Q: What does r²SCAN give for AlBGaInSb4 (#6)?
A: The highest Γ-point phonon frequency of the simulation cell is 497.6 cm-1.

Q: What does PET-OMAD-S (machine-learned potential) give for Ta3MoAl2C2 (tantalum molybdenum aluminum carbide) (#156)?
A: The heat of formation is -0.49 eV atom⁻¹.

Q: What does r2SCAN+SOC give for Ag2P2Si (#122) (remark: The undoped crystal's own electrons and holes change the coefficient by 10 μV/K or more up to 10¹⁸ per cm³ at 600 K and up to 10¹⁹ at 900 K, and the second set's often at heavier doping and lower temperature too. Those values, of which some even have their sign reversed, hang on the gap, and on giving electrons and holes the same relaxation time. r2SCAN usually makes a gap too narrow. HSE06 gives these bands a gap of 0.62 eV)?
A: The Seebeck coefficient along a at zero doping and T = 300 K is -359 μV K⁻¹, the Seebeck coefficient along a at zero doping and T = 600 K is -224 μV K⁻¹, the Seebeck coefficient along a at zero doping and T = 900 K is -179 μV K⁻¹, the intrinsic Seebeck coefficient along the c axis at 300 K is 440 μV K⁻¹, the intrinsic Seebeck coefficient along the c axis at 600 K is 253 μV K⁻¹ and the intrinsic Seebeck coefficient along the c axis at 900 K is 184 μV K⁻¹.

Q: What does HSE06+SOC give for hole transport in Sr2InTaO6 (strontium indium tantalum oxide) (#225)?
A: The maximum PF/τ at 300 K is 38 ×10¹⁰ W/(m K² s), the maximum PF/τ at 600 K is 79 ×10¹⁰ W/(m K² s) and the maximum PF/τ at 900 K is 99 ×10¹⁰ W/(m K² s).

Task: estimate the r2SCAN+rVV10 result for Fd-3m ZnRh2O4(100) on Pm-3m BaSnO3(100).
Answer: work of separation per unit area 1.95 J m-2, shortest film–substrate distance 1.96 Å and interface dipole -0.312 eV

Task: estimate the r2SCAN+rVV10 with HSE06 band edges result for the Fm-3m SrCl2(110)/Pnna GeAsSe(001) heterointerface.
Answer: barrier height for holes going from the film to the substrate -1.18 eV and barrier height for electrons going from the substrate to the film 3.19 eV

Task: estimate the HSE06, as a correction to r2SCAN+rVV10 result for the (10-14) surface of NaInO2 (R-3m).
Answer: surface ionization energy I from DFT-HSE06 6.05 eV and HSE06 electron affinity of the most stable surface 2.24 eV

Q: What does r²SCAN give for K3In3RuO8 (R-3m)?
A: The E above hull is 21 meV per atom, the crystal binding energy relative to isolated atoms is 4.27 eV atom⁻¹ and the density is 5.10 g/cm³.

Task: estimate the r2SCAN+SOC result for half-Heusler BiHfIr (remark: The undoped crystal's own electrons and holes change the coefficient by 10 μV/K or more up to 10¹⁹ per cm³ at 300 K, up to 10²⁰ at 600 K and up to 10²⁰ at 900 K, and the second set's often at heavier doping and lower temperature too. Those values, of which some even have their sign reversed, hang on the gap, and on giving electrons and holes the same relaxation time. HSE06 gives these bands no gap).
Answer: S (undoped, 300 K) -31 μV K⁻¹, S (undoped, 600 K) -25 μV K⁻¹ and S (undoped, 900 K) -18 μV K⁻¹

Q: What does r²SCAN give for Au2PdSn (I-4m2)?
A: The electric field gradient Vzz at Pd is 1.88 ×10²¹ V/m², the asymmetry parameter of the electric field gradient at Pd is 0.00, the absolute value of eQV_zz/h at the palladium nucleus is 30.0 MHz, the highest Pd NQR frequency is 9.00 MHz, the electric field gradient Vzz at Sn is -1.35 ×10²¹ V/m² and the asymmetry parameter of the electric field gradient at Sn is 0.00.

Task: estimate the r2SCAN+rVV10 result for Tl2Se (P-3m1).
Answer: volume per atom 31.5 Å³/atom

Task: estimate the r²SCAN result for intermetallic BaSr3Ca9 (#9).
Answer: mean Bader charge on barium atoms 0.55 e, mean Bader charge on strontium atoms 0.71 e and mean Bader charge on calcium atoms -0.30 e

Task: estimate the PET-OMAD-S (machine-learned potential) result for intermetallic NbRu4Al3 (#123).
Answer: isotropic shear modulus μ (Hill approximation) 104.2 GPa, Young's modulus E in the Hill approximation 268.7 GPa, C11 358.0 GPa, C12 131.0 GPa, C13 147.9 GPa and C33 349.4 GPa

Task: estimate the r2SCAN+SOC result for Tl6MoO12 (thallium molybdenum oxide) (#148).
Answer: r2SCAN band gap with spin-orbit coupling 0.64 eV

Q: What does SevenNet-l3i5 (machine-learned potential) give for intermetallic SrCaZn4Bi4 (#12)?
A: The isotropic shear modulus μ (Hill approximation) is 7.35 GPa, the Young's modulus E in the Hill approximation is 20.53 GPa, the highest Γ-point phonon frequency of the simulation cell is 123.8 cm-1, the CaZn2Bi2–SrZn2Bi2 mixing energy (P-3m1 endmembers as reference) is 1.920 meV per atom, the νH is 0.396 and the speed of sound (longitudinal, polycrystalline) is 2.482 km s⁻¹.

Task: estimate the r²SCAN result for Y2ScRu5B2 (yttrium scandium ruthenium boride) (#127).
Answer: mean Bader basin volume V_Bader of Y 13.2 Å^3, mean Bader basin volume V_Bader of Sc 10.2 Å^3, mean Bader basin volume V_Bader of Ru 18.7 Å^3 and mean Bader basin volume V_Bader of B 8.3 Å^3

Task: estimate the r2SCAN+rVV10 result for AsKNaSe3 (#63).
Answer: daylight transmittance of a 10 nm film 81 %, hyperbolic bandwidth 1.36 eV and mean imaginary dielectric constant ε₂ due to interband transitions at wavelengths of 800 to 2500 nm 0.41

Q: What does r2SCAN+rVV10 give for RbPuGeTe3 (P21/m)?
A: The E above hull is 38 meV per atom, the crystal binding energy relative to isolated atoms is 3.64 eV atom⁻¹, the density is 5.81 g/cm³ and the formation energy with SOC is -0.936 eV atom⁻¹.

Q: What does r²SCAN give for Fe3RhPt12 (P4/mmm)?
A: The 3d-projected local density of states at the Fermi level per eV per iron atom is 0.47, the 4d-projected local density of states at the Fermi level per eV per rhodium atom is 1.61 and the 5d-projected local density of states at the Fermi level per eV per platinum atom is 0.89.

Q: What does mBEEF give for Pd substituting for Pt (next to 6 Al and 3 Zr) in ZrPtAl (P-62c) (1 in 12)?
A: The density of states within about 0.4 eV of the Fermi energy is 0.433 states/eV per atom.

Task: estimate the r²SCAN result for Ir2HfIn (I4/mmm).
Answer: stiffness coefficient c11 322 GPa, stiffness coefficient c12 158 GPa, stiffness coefficient c13 169 GPa, stiffness coefficient c33 348 GPa, stiffness coefficient c44 117 GPa and stiffness coefficient c66 144 GPa

Task: estimate the r2SCAN+SOC result for CuInTiS4 (Imma) (remark: The undoped crystal's own electrons and holes change the coefficient by 10 μV/K or more up to 10¹⁹ per cm³ at 300 K, up to 10²⁰ at 600 K and up to 10²¹ at 900 K, and the second set's often at heavier doping and lower temperature too. Those values hang on the gap, and on giving electrons and holes the same relaxation time. r2SCAN can close a real gap. HSE06 gives these bands a gap of 0.58 eV).
Answer: undoped Seebeck coefficient α at 300 K (scattering rate ∝ DOS) -14 μV K⁻¹, undoped Seebeck coefficient α at 600 K (scattering rate ∝ DOS) -11 μV K⁻¹ and undoped Seebeck coefficient α at 900 K (scattering rate ∝ DOS) -13 μV K⁻¹

Task: estimate the r²SCAN result for a neutral Mg vacancy (VMg) in chalcopyrite As2MgSn.
Answer: change in net magnetic moment per vacancy 1.47 μB

Task: estimate the r²SCAN result for the amorphous-SiO2/mostly crystalline HfO2 interface with an oxide layer of Ce and Gd in a 75:25 ratio (remark: a learned potential made the glass).
Answer: ΔVth -0.508 V, added stack thickness Δt 2.910 Å and formation energy per cation from the crystalline oxide 0.332 eV